According to SevenNet-l3i5 (machine-learned potential), Ba1 Ca1 O6 Ti2 in Amm2, orthorhombic has a cell volume V of 266.6 Å³ and a number of formula units Z of 2.
At the SCAN+rVV10 level, LiN3 (lithium azide) in R-3m, rhombohedral shows a volume of the unit cell (hexagonal axes, 12 atoms) of 126.3 Å³ and a volume per atom of 10.52 Å³.
At the rSCAN level, half-Heusler HfRhSb shows a conventional cell volume (12 atoms) of 246.2 Å³ and a volume per atom of 20.52 Å³.
At the r2SCAN+rVV10 level, Mn3 Pb1 Te14 Y2 in P4mm, tetragonal shows a conventional cell volume of 625.8 Å³, a number of formula units Z of 1 and a volume per atom of 31.29 Å³.
At the PET-MAD-S 1.6 (machine-learned potential) level, WTi3 in Cmmm shows a volume of the conventional unit cell (8 atoms) of 134.5 Å³.
According to r2SCAN+rVV10, As2 Ge1 Se5 in P2_1, monoclinic has a unit-cell volume (16 atoms) of 429.8 Å³.
According to r²SCAN, Al2 Ca1 Hf1 O6 in Pmc2_1, orthorhombic has a volume of the conventional unit cell of 196.0 Å³ and a number of formula units Z of 2.
According to PET-OMat-S (machine-learned potential), Al2 As10 Ga7 In1 in Pm, monoclinic has a unit-cell volume of 486.5 Å³ and a number of formula units Z of 1.